{"formula": "Pb3Tc–amorphous HfO2 interface", "xc": "r2SCAN with HSE06 band edges", "remark": "a learned potential made the glass; doubtful", "Schottky barrier to the valence band [eV]": 3.776}
{"formula": "TlHgO(PO4)", "sg": "C2/c", "xc": "hybrid DFT (HSE06)", "theoretical electronic band gap [eV]": 2.20}
{"formula": "Hf3O3N2", "sg": "Cmcm", "xc": "r2SCANh", "theoretical smallest direct gap [eV]": 4.64, "theoretical band gap with SOC [eV]": 4.49, "mass density [g/cm³]": 9.13, "energy relative to competing phases [meV atom⁻¹]": 26}
{"formula": "SrRh2Ga intermetallic", "sg": "R-3m", "xc": "DFT (r2SCAN)", "elastic constant C11 [GPa]": 180, "elastic constant C12 [GPa]": 74.3, "elastic constant C13 [GPa]": 76.5, "elastic constant C33 [GPa]": 184, "elastic constant C44 [GPa]": 32.1, "elastic constant C14 [GPa]": 8.4}
{"formula": "TiPdAl5 intermetallic", "sg": "P4/mmm", "xc": "DFT (r2SCAN)", "interband contribution to ε_2 at 0.5 eV": 55, "interband contribution to ε_2 at 0.75 eV": 26, "interband contribution to ε_2 at 1 eV": 16, "interband contribution to ε_2 at 1.25 eV": 16, "interband contribution to ε_2 at 1.5 eV": 20, "interband contribution to ε_2 at 2 eV": 18}
{"formula": "lutetium magnesium selenide (Lu2MgSe4)", "sg": "Fd-3m", "xc": "r2SCAN+rVV10", "bulk-to-shear modulus ratio": 2.73, "longitudinal elastic wave velocity (v_l) [km/s]": 3.84, "transverse speed of sound [km/s]": 1.91, "average speed of sound [km/s]": 2.14, "θ_Debye [K]": 214, "minimum lattice thermal conductivity [W/mK]": 0.48}
{"formula": "silver indium gallium sulfide (Ag2InGaS4)", "sg": "I-4", "xc": "DFT (r2SCAN)", "electron–LO-phonon coupling constant α_e": 0.396, "electron-polaron binding energy E_b [meV]": 14, "electron polaron effective mass [m_e]": 0.17, "Fröhlich coupling constant α for holes": 0.887, "polaron binding energy for holes [meV]": 32, "averaged LO-phonon energy E_LO [meV]": 35}
{"formula": "hafnium niobium sulfide (HfNb3S6)", "sg": "P6322", "xc": "DFT (r2SCAN)", "magnetic moment at the Hf site [μB]": 0.27}
{"formula": "Sn2SeS", "sg": "Pmn21", "case": "electron transport", "xc": "r2SCAN + SOC", "remark": "The undoped crystal's own electrons and holes change the coefficient by 10 μV/K or more up to 10¹⁸ per cm³ at 900 K, and the second set's often at heavier doping and lower temperature too. Those values hang on the gap, and on giving electrons and holes the same relaxation time. r2SCAN usually makes a gap too narrow. HSE06 gives these bands a gap of 1.01 eV", "max. power factor/τ (Seebeck magnitude ≥ 100 μV/K, T = 300 K) [×10¹⁰ W/(m K² s)]": 4.5}
{"formula": "rock-salt rubidium hydride", "case": "Cd(Rb), host decomposition products as atomic reservoirs", "xc": "r2SCAN+rVV10 with HSE06 band edges", "charge-state +1 formation energy (E_F at the VB maximum) [eV]": -0.94, "charge-state 0 formation energy (E_F at the VB maximum) [eV]": 2.04, "charge-state -1 formation energy (E_F at the VB maximum) [eV]": 4.60}
{"formula": "zinc-blende cobaltous oxide", "case": "300 K", "xc": "r2SCAN+U", "phonon frequency at which cumulative κ_lat reaches 50% of the total [cm-1]": 82, "phonon frequency at which cumulative κ_lat reaches 90% of the total [cm-1]": 152}
{"formula": "Sr3Au3In8 intermetallic", "sg": "Immm", "xc": "DFT (r2SCAN)", "average Bader volume of Sr [Å^3]": 20.5, "average Bader volume of Au [Å^3]": 28.6, "average Bader volume of In [Å^3]": 27.4}
{"formula": "C9H11ClN2O", "sg": "P-1", "case": "at 2 GPa", "xc": "HISS", "remark": "doubtful", "average electron effective mass [m_e]": 4.31}
{"formula": "silver titanium chloride (Ag2TiCl6)", "sg": "R-3", "xc": "PBEsol+DMFT", "max. long-lived d moment (PM state) [μB]": 0.000, "max. instantaneous d moment [μB]": 1.288}
{"formula": "ZnGa4P4S", "sg": "R3m", "case": "(11-20) plane strained biaxially by +1%", "xc": "hybrid DFT (HSE06)", "theoretical direct band gap [eV]": 2.377}
{"formula": "TaRhCoZn intermetallic", "sg": "I-4m2", "case": "pressurized to 20 GPa", "xc": "DFT (r2SCAN)", "lowest zone-center optical phonon frequency (negative if imaginary) [cm-1]": 169.4}
{"formula": "tin monotelluride", "sg": "F-43m", "measured": "SnTe (cubic, Fm-3m): formation enthalpy -61 kJ/mol, or -0.316 eV/atom", "xc": "HSEsol", "heat of formation [eV per atom]": 0.10}
{"formula": "calcium copper selenite", "sg": "C2/c", "case": "300 K", "xc": "DFT (r2SCAN)", "κ_lat [W/mK]": 3.4, "isotopically pure lattice thermal conductivity [W/mK]": 3.4, "lattice thermal conductivity at a grain size of 100 nm [W/mK]": 2.7, "phononic thermal diffusivity [mm²/s]": 1.5, "constant-volume heat capacity [MJ/(m³ K)]": 2.25, "heat-capacity-weighted relative anharmonic linewidth (% of phonon frequency)": 2.4}
{"formula": "yttrium ruthenium gallium carbide (YRu2Ga2C)", "sg": "P4/mmm", "xc": "DFT (r2SCAN)", "elastic constant C11 [GPa]": 370, "elastic constant C12 [GPa]": 132, "elastic constant C13 [GPa]": 87.7, "elastic constant C33 [GPa]": 253, "elastic constant C44 [GPa]": 68.6, "elastic constant C66 [GPa]": 139}
{"formula": "L21 MnCo2Ge", "case": "Sn(Ge), substituted fraction x = 1/8", "xc": "r2SCAN+rVV10", "mean density of states in a window of roughly ±0.4 eV centred on E_F [states/eV per atom]": 0.388, "spin polarization near the Fermi level [%]": 54.02, "total magnetic moment per cell [μB]": 40.24, "maximum local spin moment [μB]": 3.280}
{"formula": "KCdB3O6", "sg": "C2/c", "xc": "DFT (r2SCAN)", "high-frequency dielectric constant": 2.57, "refraction index": 1.60, "n_max − n_min": 0.111, "R (below E_g)": 0.054, "electronic dipole polarizability [Å³ per formula unit]": 11.7, "highest polar LO phonon frequency [cm-1]": 1540}
{"formula": "barium manganese bismuth oxide (Ba3MnBi2O9)", "sg": "P-3m1", "xc": "DFT-PBEsol", "mean atomic volume [Å^3/atom]": 14.6}
{"formula": "ytterbium thioaluminate", "sg": "Cccm", "case": "600 K", "xc": "DFT (r2SCAN)", "Λ_median of heat-carrying phonons [nm]": 4.4, "v_median of heat-carrying phonons [km/s]": 2.5, "median τ of heat-carrying phonons [ps]": 1.5}
{"formula": "Ta4GeB", "sg": "P4/nbm", "case": "(1 0 2) slab", "xc": "DFT (r2SCAN)", "vacuum work function [eV]": 4.17}
{"formula": "barium yttrium titanium nitride (BaY2TiN4)", "sg": "Cmcm", "xc": "DFT (r2SCAN)", "V_zz(Ti) [×10²¹ V/m²]": 5.02, "EFG asymmetry parameter η at the Ti site": 0.39, "absolute value of eQV_zz/h at the titanium nucleus [MHz]": 30.0, "Ti NQR frequency ν_NQR (highest line) [MHz]": 6.32}
{"formula": "V4O5F7", "sg": "P1", "xc": "r2SCAN+U", "elastic constant C24 [GPa]": 5.1, "elastic constant C25 [GPa]": 0.0, "elastic constant C26 [GPa]": -1.5, "elastic constant C34 [GPa]": 8.8, "elastic constant C35 [GPa]": 0.5, "elastic constant C36 [GPa]": -0.2}
{"formula": "Cu2Ag2Sn", "sg": "R-3m", "xc": "vdW-DF-cx", "mass density [g/cm³]": 9.71, "energy relative to competing phases [meV atom⁻¹]": 76, "density of states at the Fermi level [per eV per atom]": 0.24}
{"formula": "Pt2Cm5O12", "sg": "C2/m", "xc": "DFT (r2SCAN)", "Pt 5d projected DOS at the Fermi level (states/eV per Pt atom)": 0.74, "N_6d(E_F) of curium in states/(eV·Cm atom)": 0.037, "N_5f(E_F) of curium in states/(eV·Cm atom)": 0.61, "O 2p projected DOS at the Fermi level (states/eV per O atom)": 0.32}
{"formula": "MnRh4CuAl2", "sg": "P4/mmm", "xc": "r2SCAN + SOC", "orbital magnetic moment of rhodium with spins along the b axis [μB]": -0.004, "Rh orbital magnetic moment (spin quantization axis along c) [μB]": -0.004}
{"formula": "manganese zirconium sulfide (MnZr2S4)", "sg": "Cm", "xc": "DFT (r2SCAN)", "elastic constant C11 [GPa]": 79.1, "elastic constant C12 [GPa]": 31.0, "elastic constant C13 [GPa]": 50.5, "elastic constant C22 [GPa]": 134, "elastic constant C23 [GPa]": 39.0, "elastic constant C33 [GPa]": 96.2}
{"formula": "InGaZnO4", "sg": "P2/m", "case": "In vacancy, an ordered alloy", "xc": "PBE0", "remark": "the host may rearrange around v_In(0)", "metastable charge-state transition level (0/-1) referenced to the VBM [eV]": 1.86}
{"formula": "BaCa", "sg": "Pm-3m", "xc": "PET-OMAD-S (machine-learned potential)", "mean atomic volume [Å^3/atom]": 50.1}